formula  space group  method  maximum longitudinal piezoelectric stress coefficient [C/m²]  highest longitudinal piezoelectric charge constant d [pC/N]  maximum shear piezoelectric coefficient d [pC/N]  absolute value of the hydrostatic piezoelectric charge coefficient [pC/N]  maximum longitudinal g coefficient [mV m/N]  square of the maximum thickness-mode electromechanical coupling factor [%]
monoclinic CuV3O8  Cm, No. 8  PBEsol+U  1.40  17.6  40.1  7.8  104  4.5
tetragonal Ba4BiSbO  I4mm, No. 107  r²SCAN+rVV10 and r²SCAN  0.60  13.4  11.8  6.8  83.3  4.1
tetragonal CaZnNiF6  P42nm, No. 102  r²SCAN+U and HSE06  0.01  0.2  0.6  0.0  4.3  0.0
tetragonal K2FeP2O7  P-421m, No. 113  r²SCAN+U and HSE06  0.08  1.4  4.4  0.0  28.1  0.2